formula; symmetry; functional; remark; polycrystalline Poisson's ratio ν (Hill average); polycrystalline longitudinal sound velocity [km/s]; transverse elastic wave velocity in the polycrystal [km/s]; Debye characteristic temperature from elastic data [K]; experiment
Ga2Al4N3As3; Cm; PET-OMAD-S (machine-learned potential); -; 0.273; 5.215; 2.916; 379.4; -
cubic La3GaC; Pm-3m; HSE06; -; 0.212; 4.424; 2.675; 289.6; -
Nb3AlC; Pm-3m; N12; -; 0.395; 5.812; 2.426; 328.4; -
cubic Hf2Ru6B; Fm-3m; PBEsol; -; 0.322; 5.629; 2.883; 398.8; -
cubic In6Al2PtO8; Fm-3m; PBEsol; -; 0.320; 5.520; 2.843; 388.9; -
cubic Y3UBi4; Pm-3m; r2SCAN; -; 0.246; 3.454; 2.004; 207.9; -
cubic VWNbRu; F-43m; LDA; -; 0.310; 5.941; 3.119; 426.2; -
cubic vanadium(IV) sulfide; Pa-3; LDA; doubtful; 0.335; 7.030; 3.501; 469.1; -
Ta3Ir; Pm-3n; PBEsol; -; 0.285; 4.906; 2.690; 349.4; -
pyrite-type SiO2; Pa-3; AM05; -; 0.219; 11.85; 7.110; 1205; "SiO2 (amorphous): Poisson's ratio 0.17, longitudinal speed of sound 5950 m/s (approximate, in silica optical fiber), transverse speed of sound 3764 m/s (293 K); SiO2 (hexagonal, P3121): Debye temperature 602 K (from elastic constants, from elastic data)"